Q: What does r²SCAN give for a random substitutional alloy of Zn<sub>0.756</sub>Sn<sub>0.244</sub>S (F-43m) (remark: The cell didn't keep the structure that is given, since its atoms moved up to 1.7 Å from their sites, so its values are those of a distorted form)?
A: The volume per atom is 21.6 Å³ per atom.

Q: What does r²SCAN give for K<sub>3</sub>Tl(SO<sub>4</sub>)<sub>2</sub> (P-3m1)?
A: The enthalpy of formation is -1.83 eV/atom.

Task: estimate the r²SCAN result for Na<sub>3</sub>CuTi<sub>2</sub>S<sub>6</sub> (C2/m).
Answer: volume per atom 18.3 Å³ per atom

Task: estimate the r²SCAN+rVV10 result for C<sub>10</sub>H<sub>10</sub>N<sub>4</sub>O (P-1).
Answer: m<sub>e</sub>* (DOS) 13 mₑ, effective density of states for electrons at T = 300 K 1.2e+21 cm⁻³, energy distance from the lowest conduction band to the next 0.31 eV, effective mass of holes 7.6 mₑ, hole density-of-states effective mass 7.3 mₑ and effective valence band density of states (300 K) 4.9e+20 cm⁻³

Q: What does r²SCAN give for Na<sub>4</sub>P<sub>2</sub>O<sub>7</sub> (P2<sub>1</sub>2<sub>1</sub>2<sub>1</sub>)?
A: The K/μ is 1.88, the longitudinal sound velocity is 5.70 km s⁻¹, the transverse elastic wave velocity v<sub>t</sub> is 3.18 km s⁻¹, the mean sound velocity v<sub>m</sub> is 3.54 km s⁻¹, the Debye temperature (Θ<sub>D</sub>) is 449 K and the minimum phonon thermal conductivity is 1.2 W/m·K.

Q: What does r²SCAN give for MgMnO<sub>2</sub> (Fd-3m)?
A: The Néel transition temperature is 12 K.

Task: estimate the r²SCAN+rVV10 with HSE06 band edges result for Mg<sub>2</sub>Sn(111) with an Y<sub>2</sub>SiO<sub>5</sub>(11-1) overlayer.
Answer: band offset VBM(Y<sub>2</sub>SiO<sub>5</sub>) − VBM(Mg<sub>2</sub>Sn) -5.09 eV and band offset CBM(Y<sub>2</sub>SiO<sub>5</sub>) − CBM(Mg<sub>2</sub>Sn) 1.43 eV

Q: What does r²SCAN give for Lu<sub>2</sub>Te<sub>4</sub>O<sub>11</sub> (C2/c)?
A: The bulk modulus of elasticity is 59.2 GPa.

Task: estimate the r²SCAN result for AgMgSn<sub>2</sub>Se<sub>4</sub> (P2/m).
Answer: Ag 4d partial density of states at the Fermi level per eV per Ag atom 0.071, Sn 5s partial density of states at the Fermi level per eV per Sn atom 0.18, Sn 5p partial density of states at the Fermi level per eV per Sn atom 0.036 and Se 4p partial density of states at the Fermi level per eV per Se atom 0.21

Task: estimate the HSE result for a 2D form of ScSb<sub>3</sub>Se<sub>4</sub>Te<sub>2</sub>.
Answer: calculated smallest valence-to-conduction band gap at the same k-point 1.609 eV

Task: estimate the r²SCAN result for Co5Ni2Rh2 (P-1).
Answer: magnetic moment at the Ni site 0.82 Bohr magnetons and magnetic moment at the Rh site 0.81 Bohr magnetons

Q: What does r²SCAN+rVV10 give for C<sub>22</sub>H<sub>16</sub>Cl<sub>2</sub>N<sub>6</sub>O<sub>4</sub> (P-1)?
A: The a-axis electron effective mass is 6.8 mₑ.

Q: What does r²SCAN+U give for ZnMn<sub>2</sub>O<sub>6</sub> (P-31m)?
A: The d ln μ/d ln V of the magnetic moment μ is 0.68 and the bulk modulus of elasticity is 156 GPa.

Task: estimate the r²SCAN result for Ag<sub>2</sub>MoO<sub>4</sub> (Cm).
Answer: ΔE<sub>hull</sub> 52 meV per atom, cohesive energy 4.51 eV/atom and theoretical density 6.25 g/cm³
In experiments on Ag2MoO4 (cubic, Fd-3m), the density is 6.18 g/cm³ (298 K).

Task: estimate the optB86b-vdW result for MgSn<sub>2</sub>Se<sub>2</sub>Te (P3m1) (remark: doubtful: it includes the strain energy of another functional's geometry).
Answer: enthalpy of formation -0.63 eV/atom

Q: What does r²SCAN give for Ag<sub>2</sub>Mg(CO<sub>3</sub>)<sub>2</sub> (C2/m)?
A: The Ag 4d orbital occupancy per atom is 9.9, the Ag 4d-band center vs. VBM (occupied states) is -1.67 eV, the C 2p orbital occupancy per atom is 1.4, the C 2p-band center vs. VBM (occupied states) is -6.89 eV, the O 2p orbital occupancy per atom is 4.9 and the O 2p-band center vs. VBM (occupied states) is -4.07 eV.

Q: What does GGA-PBEsol give for In<sub>3</sub>Al<sub>2</sub>GaSb<sub>6</sub> (P31m) ((0001) in-plane biaxial strain of -0.75%)?
A: The lowest zone-centre optic mode frequency (negative when imaginary) is 31.82 cm-1.

Q: What does r²SCAN give for Hf substituting for Zr (11-fold site) in Zr6AuBi2 (P31m) (1 in 18)?
A: The substitution energy E<sub>sub</sub> is 0.43 eV.

Q: What does r²SCAN give for CoPtGe<sub>2</sub> (P2<sub>1</sub>/m)?
A: The plasma frequency ω<sub>p</sub> is 3.60 eV, the RMS Fermi velocity is 6.25 ×10⁵ m/s, the ρλ is 25.0 ×10⁻¹⁶ Ω m², the minimum plasma energy ħω_p is 2.34 eV, the maximum plasma energy ħω_p is 4.98 eV and the ρλ product along the best axis is 13.4 ×10⁻¹⁶ Ω m².

Q: What does LDA give for the (110) surface plane of Cu<sub>3</sub>BiSe<sub>4</sub> (Pmn2<sub>1</sub>) (d<sub>slab</sub> = 10.4 Å)?
A: The electronic DOS in a window of about ±0.2 eV centered on the Fermi energy is 0.698 states/eV per atom.

Q: What does r²SCAN give for Mg<sub>8</sub>Rh<sub>4</sub>B (Fd-3m)?
A: The Δ<sub>SC</sub> is 0.041 meV, the London penetration depth λ<sub>L</sub> is 62 nm, the SC coherence length (ξ) is 1800 nm, the phonon-enhanced Sommerfeld coefficient is 18 mJ/(K² mol of formula units), the D(E<sub>F</sub>) including both spins is 0.41 per eV per atom and the Drude plasma energy is 3.8 eV.

Task: estimate the r²SCAN+U and HSE06 result for Y2CrSbO7 (Imma).
Answer: position of the strongest infrared absorption band 413 cm-1, I<sub>IR</sub> of the strongest band 1672 km/mol, IR intensity summed over all modes 9066 km/mol and highest polar LO phonon frequency 784 cm-1

Task: estimate the HISS result for CoGa<sub>2</sub>Se<sub>4</sub> (I-42m) ((001) in-plane biaxial strain of -0.75%).
Answer: volume per atom 23.7 Å³ per atom

Q: What does r²SCAN give for TlBS<sub>3</sub> (P2<sub>1</sub>/c)?
A: The calculated SOC-corrected minimum direct gap is 2.05 eV.

Task: estimate the r²SCAN result for RbYSiS<sub>4</sub> (P2<sub>1</sub>).
Answer: shear modulus μ 16 GPa and E 39 GPa

Task: estimate the the study of adsorption in BEEF-vdW (on RPBE's structures) result for the (110) surface plane of NdPt<sub>2</sub>Zn<sub>9</sub> (I4<sub>1</sub>/amd) (slab: large).
Answer: Bayesian error estimate σ for the adsorption energy of chlorine (BEEF-vdW) 0.15 eV, Bayesian error estimate for the OH adsorption energy (BEEF-vdW) 0.19 eV and standard deviation of E<sub>ads</sub>(Cl) − E<sub>ads</sub>(OH) over the BEEF-vdW ensemble 0.08 eV

Q: What does r²SCAN give for Ni<sub>2</sub>CuSb (I4/mmm)?
A: The reflectance at a wavelength of 450 nm is 49 %, the reflectance at a wavelength of 550 nm is 42 %, the reflectance at a wavelength of 633 nm is 26 % and the reflectance at a wavelength of 650 nm is 27 %.

Q: What does r²SCAN+rVV10 shifted to the HSE06 gap give for CsTlVS<sub>3</sub> (P-1)?
A: The principal refractive index at 589 nm (5° from a) is 2.31, the index of refraction at 41° to the b-axis for a wavelength of 589 nm is 2.43 and the principal index of refraction at λ = 589 nm with vibration direction 26° from c is 2.96.

Q: What does r²SCAN+rVV10 give for amorphous Ge<sub>44</sub>Sb<sub>17</sub>Se<sub>39</sub> (remark: a learned potential made the glass; this method failed its lab check; its conductivities tend to be low)?
A: The AF thermal conductivity at 300 K is 0.196 W/m·K and the D<sub>th</sub> at 300 K is 0.136 mm²/s.

Task: estimate the r²SCAN result for La<sub>2</sub>Au<sub>5</sub>Zn<sub>5</sub> (Pmmm).
Answer: plasma frequency ω<sub>p</sub> 4.64 eV, RMS Fermi velocity 5.43 ×10⁵ m/s, ρλ 13.9 ×10⁻¹⁶ Ω m², minimum plasma energy ħω_p 4.13 eV, maximum plasma energy ħω_p 5.49 eV and ρλ product along the best axis 10.7 ×10⁻¹⁶ Ω m²

Task: estimate the r²SCAN+rVV10 result for KBr·H<sub>2</sub>O (Pmma).
Answer: conduction-band effective mass along c 0.43 mₑ, a-axis electron effective mass 0.46 mₑ and electron effective mass along [010] 0.48 mₑ

Task: estimate the r²SCAN+rVV10 result for the CaCd<sub>2</sub>P<sub>2</sub>(0001)/hexagonal CdSe(0001)A interface, coincidence cell 2.
Answer: interfacial work of separation 0.874 J m⁻², minimum distance across the interface d<sub>min</sub> 2.78 Å and interfacial dipole -0.520 eV